First-principles data

PdSe2 (C2/c)
functional: PET-OMAD-S (machine-learned potential)
remark: doubtful: it includes the strain energy of another functional's geometry
energy relative to the 1T phase: 3.33 meV per atom